* Al<sub>4</sub>Se<sub>3</sub>S [Cm, #8]: r²SCAN+D4 volume of the conventional unit cell 389.5 Å³, number of formula units Z 2
* PbInPt<sub>5</sub> [P4/mmm, #123]: PBEsol unit cell volume (Z = 1) 124.6 Å³
* ordered InP<sub>0.8</sub>Sb<sub>0.2</sub> [R3m, #160]: PET-OMat-S (machine-learned potential) cell volume (hexagonal axes) 848.4 Å³, number of atoms in the cell 30, volume per atom 28.28 Å³
* NiPt<sub>3</sub>Si<sub>4</sub> [P2<sub>1</sub>/m, #11]: PBEsol volume of the conventional unit cell (Z = 2) 226.2 Å³
* Hg<sub>2</sub>Cu<sub>3</sub>S<sub>2</sub>Cl<sub>3</sub> [Imm2, #44]: r²SCAN+rVV10 cell volume (20 atoms) 431.2 Å³, volume per atom 21.56 Å³
* CrTa [Cmmm]: PBEsol conventional cell volume (Z = 2) 58.35 Å³
* B<sub>2</sub>NP [P3m1, #156]: PET-OMat-S (machine-learned potential) cell volume V 35.21 Å³, number of atoms in the cell 4, volume per atom 8.802 Å³
* In<sub>5</sub>N<sub>2</sub>PAs<sub>2</sub> [R3m, #160]: HSE06 unit cell volume (hexagonal axes, Z = 3) 667.6 Å³, volume per atom 22.25 Å³
* GaMgLa [P-6m2, #187]: PBEsol unit-cell volume (Z = 1) 74.31 Å³
* AlFeCu<sub>2</sub>O<sub>5</sub> [P1, #1]: r²SCAN+U unit cell volume (Z = 8) 731.5 Å³, volume per atom 10.16 Å³
* GaZnNi [P4<sub>2</sub>/mmc, #131]: AM05 cell volume (Z = 2) 87.55 Å³
* SnGe<sub>3</sub> [I-42d, #122]: HSE06 conventional cell volume 411.5 Å³, number of formula units Z 4
* Nb<sub>4</sub>C<sub>3</sub>N [Pm-3m, #221]: PBEsol unit cell volume (Z = 1) 87.05 Å³
* hcp Hf: PBEsol conventional cell volume (2 atoms) 43.40 Å³
* TiAg<sub>2</sub>Cs<sub>2</sub>S<sub>4</sub> [P4<sub>2</sub>/mcm, #132]: r²SCAN+rVV10 cell volume V 490.3 Å³, number of atoms in the cell 18, volume per atom 27.24 Å³
* NiMnSi [Pnma, #62]: r2SCAN cell volume V 143.8 Å³, number of atoms in the cell 12
* Sc4Au6LiCu [I4mm]: PBEsol conventional cell volume (24 atoms) 415.6 Å³, volume per atom 17.32 Å³
* GaCuBaGe<sub>2</sub> [I-4m2, #119]: PET-MAD-S 1.6 (machine-learned potential) unit cell volume 210.4 Å³, number of atoms in the cell 10
* ZrOS [P-4m2]: PBEsol unit cell volume 113.6 Å³, number of atoms in the cell 6
* InMgF<sub>5</sub> [C2/c, #15]: r2SCAN volume of the conventional unit cell (Z = 4) 365.0 Å³
* B<sub>2</sub>Al<sub>10</sub>AsP<sub>7</sub>Sb<sub>4</sub> [Cm, #8]: PBEsol unit cell volume 1061 Å³, number of formula units Z 2
* InBr<sub>2</sub>I [P6<sub>3</sub>/mmc, #194]: PBEsol (remark: doubtful: two programs disagree under PBEsol) cell volume (8 atoms) 358.5 Å³
* V<sub>2</sub>SrBa<sub>2</sub>O<sub>8</sub> [R-3m, #166]: PBEsol unit cell volume (hexagonal axes, 39 atoms) 591.1 Å³, volume per atom 15.16 Å³
* Rb<sub>2</sub>TeO<sub>4</sub> [I4/mmm, #139]: SevenNet-l3i5 (machine-learned potential) unit cell volume (14 atoms) 243.0 Å³